We ran r2SCAN meta-GGA on K₂LiPb₄Rb (#63) and found that its electrons per atom (filled shells, Pb 6p) is 2.9 and its band centre from the valence band top (filled shells, Pb 6p) is -1.70 eV.
When FeMn₃Ni₃ (#160) is calculated with PBEsol+DMFT, the largest lasting moment of a d shell in the paramagnet is 0.584 μB, the largest instantaneous moment of a d shell is 2.145 μB and the mass enhancement of the quasiparticles is 1.703.
We ran r2SCAN meta-GGA on Ag₆AuPd₂ (#136) and found that its states at the Fermi level per eV per atom of its element (Pd 4d) is 0.31, its states at the Fermi level per eV per atom of its element (Ag 4d) is 0.053 and its states at the Fermi level per eV per atom of its element (Au 5d) is 0.088.
When Bi₂Br₇Cs (#2) (gap: HSE06) is calculated with the Bethe-Salpeter equation (on r²SCAN's bands), the binding energy of the lowest singlet exciton by the Bethe-Salpeter equation is 0.668 eV, the height of the first bright exciton above the lowest singlet is 50 meV, the separation of the lowest singlet from the first that isn't dark is 50 meV, the total oscillator strength of the first bright exciton is 0.87 per nm³, the best-polarised oscillator strength of the first bright exciton is 2.6 per nm³ and the height of the lowest singlet exciton above the lowest triplet is 266.0 meV.
We ran r²SCAN+rVV10 on C12H14Cl4N2O2U (P-1) and found that its mean Bader basin volume (N) is 12.9 Å³, its mean Bader basin volume (H) is 5.6 Å³, its mean Bader basin volume (U) is 16.1 Å³, its mean Bader basin volume (C) is 10.1 Å³, its mean Bader basin volume (O) is 16.9 Å³ and its mean Bader basin volume (Cl) is 34.0 Å³.
We ran r2SCAN meta-GGA on YPd2Zn2 (I4/mmm) and found that its reflectance (450 nm) is 47 %, its reflectance (550 nm) is 65 %, its reflectance (633 nm) is 74 % and its reflectance (650 nm) is 75 %.
When AlBa₂BiO₆ (#164) is calculated with r2SCAN meta-GGA, the energy of formation is -2.4 eV per atom.
We ran r2SCAN meta-GGA on Ag₂K₂Se₄Zr (#12) and found that its hole mass (harmonic mean over directions) is 0.472 m_e.
We ran r2SCAN meta-GGA on La₂Mg₃O₆ (#160) (remark: doubtful: the cell is unstable against strain in DFT) and found that its elastic constant C11 is 127.9 GPa, its elastic constant C12 is 99.07 GPa, its elastic constant C13 is 77.64 GPa, its elastic constant C33 is 184.8 GPa and its elastic constant C44 is 10.94 GPa.
We ran r2SCAN meta-GGA on Mo₂Ta₃W (#123) and found that its density of states within about 0.2 eV of the Fermi level is 0.716 states/eV per atom, its Drude plasma energy (mean over directions) is 7.683 eV, its Drude plasma energy (in the basal plane) is 7.933 eV, its Drude plasma energy (along c) is 7.156 eV, its resistivity times mean free path, ρλ (mean over directions) is 7.093 10⁻¹⁶ Ω m² and its resistivity times mean free path, ρλ (in the basal plane) is 6.686 10⁻¹⁶ Ω m².
We ran r2SCAN meta-GGA on the (01-12) surface of BNOSr (#167) and found that its surface ionization energy is 2.7 eV.
When Mg₈SiSn₂ (#12) is calculated with r2SCAN meta-GGA, the colour CIELAB (L*) is 82, the colour CIELAB (a*) is 0.00, the colour CIELAB (b*) is -6 and the colour CIELAB (C*) is 6.
We ran HSE06 hybrid DFT on iron(II) selenate (#63) (remark: not the ground state; doubtful: it relaxed to a cell whose proportions differ from the given one's by over 8%) and found that its energy of formation is -0.9 eV per atom.
We ran r²SCAN+rVV10 on MgSe₂ (#12) and found that its electron mass (at 10° from [10−1]) is 0.047 m_e, its electron mass (at 5° from [101]) is 0.25 m_e and its electron mass (along b) is 0.44 m_e.
We ran r2SCAN meta-GGA on Zr3InN (Pm-3m) and found that its calculated band gap is 0.0 eV.
When EuO₆PdTe (#149) is calculated with r2SCAN meta-GGA, the field gradient Vzz (Te) is 3.59 ×10²¹ V/m², the field gradient's asymmetry (Te) is 0.31, the field gradient Vzz (O) is -12.2 ×10²¹ V/m², the field gradient's asymmetry (O) is 0.61, the quadrupole coupling size (O) is 7.52 MHz and the highest NQR line (O) is 2.12 MHz.
We ran r²SCAN shifted to the HSE06 gap on CeO₄Pu (#166) and found that its refractive index at long wavelengths is 2.39, its electronic permittivity is 5.72, its refractive index at 589 nm is 2.55, its birefringence at long wavelengths is 0.005, its birefringence at 589 nm is 0.039 and its onset of direct absorption at 1 per μm is 2.94 eV.
When Sc2Pd3Si5 (Ibam) is calculated with r2SCAN meta-GGA, the reflectance (450 nm) is 51 %, the reflectance (550 nm) is 51 %, the reflectance (633 nm) is 54 % and the reflectance (650 nm) is 54 %.
When Ca₂Ge₃Li (#58) is calculated with r2SCAN meta-GGA, the states at the Fermi level is 0.17 per eV per atom.
We ran r2SCAN meta-GGA on ScMgAgIn (F-43m) and found that its shear modulus is 30.9 GPa, its Young's modulus is 81.1 GPa, its Poisson ratio is 0.31, its density is 5.96 g/cm³, its hydrostatic bulk modulus is 71.9 GPa and its universal anisotropy index is 3.0.
We ran r²SCAN+rVV10 on C₉H₁₃NO₂S (#4) and found that its energy above hull is 155 meV/atom, its cohesive energy is 4.59 eV/atom and its density is 1.44 g/cm³.
When Dy₅Ru₂Te₂ (#63) (temperature: 300) is calculated with Boltzmann equation in r²SCAN, the mean width of the phonons, as a share of their frequency, in r2SCAN at 300 K is 3.2 % and the share of the lattice thermal conductivity that is tunnelling between modes at 300 K by the Boltzmann equation in r2SCAN is 21.00 %.
When Ba₂GaSr (#123) is calculated with r2SCAN meta-GGA, the nearest neighbours (Ba–Ga) is 3.50 Å and the nearest neighbours (Sr–Sr) is 4.19 Å.
When the (110) surface of Ca2NbN3 (C2/c) (ending in Ca over N and Ca, from the bulk band edges) is calculated with HSE06 hybrid DFT, the surface electron affinity is 0.5 eV.
Measurements on Zn (P63/mmc) find a C66 of 67 GPa (hcp, single crystal). When hexagonal close-packed zinc is calculated with AM05, the elastic constant C66 is 77.5 GPa.
We ran r²SCAN+rVV10 on GeHfS₄ (#36) (T/K = 600) and found that its lattice thermal conductivity is 4.8 W/(m K), its isotopically pure lattice thermal conductivity is 4.9 W/(m K), its lattice thermal conductivity in 100 nm grains is 3.4 W/(m K), its lattice thermal diffusivity is 2.6 mm²/s, its isochoric heat capacity is 1.86 MJ/(m³ K) and its heat capacity weighted anharmonic linewidth percent of frequency is 2.1.
We ran r²SCAN+rVV10 on the (001) surface of BiLiSr₄Te₃ (#59) and found that its surface ionization energy is 4.3 eV.
When Ag₃MgZn₂ (#65) is calculated with r2SCAN meta-GGA, the interband ε2 (0.5 eV) is 99, the interband ε2 (0.75 eV) is 48, the interband ε2 (1 eV) is 14, the interband ε2 (1.25 eV) is 6.2, the interband ε2 (1.5 eV) is 4.1 and the interband ε2 (2 eV) is 7.5.
We ran HSE06 hybrid DFT on K3DyY2Se6 (C2/m) (remark: 4f levels left out) and found that its calculated least direct gap is 3.28 eV.
When InP3 on 4H-SiC(0001) is calculated with r²SCAN with HSE06 band edges (remark: this method failed its lab check), the electron barrier is 0.93 eV and the hole barrier is 2.20 eV.
We ran r2SCAN meta-GGA on F₂OSe₂Sr₂Zn₂ (#139) (using the Ba₂Zn₂OSe₂F₂ cell parameters) and found that its lowest optical phonon at the zone centre (negative if imaginary) is -46.56 cm⁻¹, its mean electronic relative permittivity is 4.663, its long-wavelength refractive index (mean over directions) is 2.159 and its birefringence (extraordinary less ordinary index) is -0.223.
We ran r2SCAN meta-GGA on CoCuZr₂ (#225) and found that its nearest neighbours (Zr–Co) is 2.80 Å and its nearest neighbours (Zr–Cu) is 2.80 Å.